First-principles data

* MnFe4Ni5 (space group P4/m), (110) surface, 7.8 Å film: PBEsol+DMFT largest lasting moment of a d shell in the paramagnet 3.346 μB, largest instantaneous moment of a d shell 3.547 μB
* Cr(SO4)F (space group C2/c, monoclinic): HSE06 with independent particles, at long wavelengths long-wave birefringence by independent particles on HSE06's bands 0.032, long-wave refractive index by independent particles on HSE06's bands 1.68
* (201) NiGa surface (space group P2_13, cubic), no spin: DFT (PBEsol) surface energy 1.69 J/m²
* ScVO4 (scandium vanadate) (space group P2/c, monoclinic): r2SCAN meta-GGA electron Frohlich coupling 4.41, electron polaron binding 284 meV, electron polaron mass 11 m_e, hole Frohlich coupling 3.14, hole polaron binding 200 meV, hole polaron mass 4.1 m_e
* FeIr7 (space group Fm-3m, cubic), at 20 GPa: HSE06 hybrid DFT (remark: not the ground state) lowest optical phonon at the zone centre (negative if imaginary) 108.0 cm⁻¹
* MgWN2 (space group P6_3mc, hexagonal): DFT (PBEsol) (remark: without LO-TO splitting) highest zone-center phonon 848 cm⁻¹
* Pd4Cu3In (space group P4/mmm, tetragonal): r2SCAN meta-GGA mean Bader charge (Pd) -0.36 e, mean Bader charge (Cu) 0.21 e, mean Bader charge (In) 0.78 e
* AlBr2 (space group C2/m, monoclinic): rVV10 (remark: doubtful: it relaxed to a cell whose proportions differ from the given one's by over 8%) lowest optical phonon at the zone centre (negative if imaginary) 35.14 cm⁻¹
* TlCo2CrCl8 (space group R-3, rhombohedral): r2SCAN+U+rVV10 site moments (Co) 2.55 μB, site moments (Cr) -2.71 μB
* Fe5Rh (space group Cmmm): r2SCAN meta-GGA permittivity at 633 nm (ε1) -3.9, permittivity at 633 nm (ε2) 23
* (11-20) TiNb3O6 surface (space group R-3, rhombohedral), terminated by O over O (out of NbO2), NbO (out of NbO2) and NbO, from the bulk band edges: HSE06 hybrid DFT surface electron affinity 4.27 eV
* K3Sr2NpSe6 (space group C2/m, monoclinic): r2SCAN+rVV10 volume 31.0 Å³ per atom